Calculated properties

formula, symmetry, system, functional, result
Fr2PdH6, Fm-3m, at 4 GPa, r2SCAN meta-GGA, static dielectric constant ε_0 5.1
CdSiSb2, I-42d, -, "strained cells' levels (r²SCAN, without spin-orbit coupling)", DP constant for holes 1.4 eV
Ca3Ta5O15, "P4/mbm, no. 127", -, PBEsol+DMFT at 600 K, "magnetic-ion character at the poorer band edge in DMFT, set to 0 if gapless or if a wide band determines the gap 0.00 %"
1L-WSe2/Bi(0001) interface, -, -, r²SCAN+rVV10, energy per unit area to separate the interface into unrelaxed slabs 0.274 J/m²; interlayer spacing at the contact 3.45 Å; work function Φ of the contact 4.01 eV; vacuum-level shift ΔE_vac upon sheet adsorption -0.0790 eV